PtGe2 (No. 58) (-1% (001) biaxial strain) was studied in HSE06, where its theoretical electronic band gap equals 0.0 eV. In experiments on unstrained PtGe2 (Pnnm), the band gap is 0 eV (metallic, no gap).
Within r2SCAN with HSE06 band edges, a Pm dopant on a Ga site (Pm_Ga) in ordered Ga0.875Al0.125P (No. 216) (Wyckoff position 24g (0.0, 0.25, 0.25), chemical potential limit giving the lowest defect formation energy) (remark: further charges may be stable) is found to have an energy of formation for net charge 0 with the electron chemical potential at the VBM of 2.71 eV and an energy of formation for net charge -1 with the electron chemical potential at the VBM of 5.18 eV.
Within r2SCAN, Fe2NiAu (No. 123) is found to have an interband contribution to ε_2 at 3 eV of 13 and an interband contribution to ε_2 at 5 eV of 4.6.
Within r2SCAN+rVV10, Co2GaTaS6 (R-3m) is found to have a formation energy per atom of -0.8 eV per atom.